Compound, Space group, Case, Method, Result
C3H5N9, P-1, -, r²SCAN+rVV10, heat capacity at 50 K and constant volume 37 J/(mol K); heat capacity at 100 K and constant volume 71 J/(mol K); heat capacity at 200 K and constant volume 117 J/(mol K); heat capacity at 298 K and constant volume 162 J/(mol K); heat capacity at 600 K and constant volume 270 J/(mol K); heat capacity at 1000 K and constant volume 340 J/(mol K)
Rh2Ni, Pmmn, "(010) surface, 9.2 Å film", PBEsol+DMFT, γel 21.864 mJ/(mol K²)